First-principles data

A H interstitial in zinc-blende indium monophosphide was studied in DFT-HSE06, where its total magnetic moment in charge state +1 equals 0 μ_B and its total magnetic moment in charge state -1 equals 0 μ_B.
A silicon–carbon divacancy in 3C-carborundum was studied in DFT-HSE06, where its total magnetic moment in charge state +1 equals 1 μ_B, its total magnetic moment in charge state 0 equals 2 μ_B and its total magnetic moment in charge state -1 equals 1 μ_B.
F on O's site next to Ge on Y's site in cubic Y2O3 (Ia-3) was studied in DFT-HSE06 (remark: some electrons of F_O–Ge_Y(-4) may be the host's own; the host may rearrange around F_O–Ge_Y(-4)), where its total magnetic moment in charge state -4 equals 0 μ_B.
An Al vacancy paired with a Cl atom occupying an O lattice site in α-aluminum(III) oxide was studied in DFT-HSE06 (remark: Cl_O–v_Al can rearrange into a lower defect), where its total magnetic moment in charge state -1 equals 1 μ_B and its total magnetic moment in charge state -2 equals 0 μ_B.
Li on Ga's site next to S on O's site in beta-Ga2O3 (C2/m) was studied in DFT-HSE06, where its total magnetic moment in charge state +2 equals 0 μ_B, its total magnetic moment in charge state 0 equals 0 μ_B and its total magnetic moment in charge state -2 equals 0 μ_B.
Within DFT-HSE06, a Sr atom occupying a Hf lattice site paired with a Sc atom occupying a Hf lattice site in monoclinic hafnium(IV) oxide (remark: the host may rearrange around Sc_Hf–Sr_Hf(0)) is found to have a total magnetic moment in charge state 0 of 1 μ_B.